DFT results

crystal & space group & method & shear modulus of elasticity [GPa] & Young's modulus [GPa] & Poisson ratio (ν) & mass density [g/cc] & bulk modulus (K) [GPa] & A^U \\
\hline
monoclinic OSc₄Sn & C2/c & r2SCAN & 42.1 & 108 & 0.28 & 4.49 & 78.0 & 1.1 \\